rhombohedral Co3Ge4Rh (R3, No. 146) | r²SCAN, from the Fermi surface | mean intraband plasma frequency 1.07 eV
L21 GeNi2Zn | r²SCAN, from the Fermi surface | mean intraband plasma frequency 6.94 eV
Ti2CSb2 (R-3m) | r²SCAN+rVV10, from the Fermi surface | mean intraband plasma frequency 4.80 eV
Ca3Hg4Te (R-3m) | r²SCAN, from the Fermi surface | mean intraband plasma frequency 3.19 eV
Fe3PtN (Pm-3m) | r²SCAN, from the Fermi surface | mean intraband plasma frequency 4.00 eV
NiAs-type BiRh (P6_3/mmc, No. 194) | r²SCAN, from the Fermi surface | mean intraband plasma frequency 6.39 eV
tetragonal C4Nb3Sc (P4/mmm, No. 123) | r²SCAN+rVV10, from the Fermi surface | mean intraband plasma frequency 5.01 eV
tetragonal ScZn12 (I4/mmm, No. 139) | r²SCAN+rVV10, from the Fermi surface | mean intraband plasma frequency 5.80 eV
Ca2Pd2Be (Immm) | r²SCAN, from the Fermi surface | mean intraband plasma frequency 5.09 eV
monoclinic C2ClLa2 (C2/c, No. 15) | r²SCAN+rVV10, from the Fermi surface | mean intraband plasma frequency 2.87 eV
NiAs-type titanium monosulphide | r²SCAN+rVV10, from the Fermi surface | mean intraband plasma frequency 3.36 eV
hexagonal AsTeZr2 (P6_3/mmc, No. 194) | r²SCAN, from the Fermi surface | mean intraband plasma frequency 3.81 eV